First-principles data

r2SCAN+U run on gadolinite (Y2Be2FeSi2O10) (remark: without LO-TO splitting) finished: highest phonon wavenumber at q = 0 (without LO–TO splitting) = 1024 cm^-1
r²SCAN run on Zn3MoO6 (space group R3), (0001) biaxial strain, ε = +1% (remark: without LO-TO splitting) finished: highest phonon wavenumber at q = 0 (without LO–TO splitting) = 808 cm^-1
r²SCAN run on Cu3MnSe4 (space group I-42m) (remark: without LO-TO splitting) finished: highest phonon wavenumber at q = 0 (without LO–TO splitting) = 248 cm^-1
r²SCAN run on CsNaHgSe2 (space group I-4m2) (remark: without LO-TO splitting) finished: highest phonon wavenumber at q = 0 (without LO–TO splitting) = 228 cm^-1